With revPBE, we obtain for cristobalite-type BPO$_4$ (I-4) a unit cell volume of 135.7 Å³ and a number of formula units Z of 2. Calculations on InGaSeTe (P-3m1) with optB86b-vdW yield a cell volume of 240.7 Å³ and a number of atoms in the cell of 8. Calculations on ZrSiO$_4$ (I-4m2) with rSCAN yield a unit-cell volume of 136.3 Å³ and a number of atoms in the cell of 12. Calculations on Si$_3$Ge$_2$Sn (P3m1) with PBE yield a unit cell volume of 143.3 Å³ and a number of atoms in the cell of 6.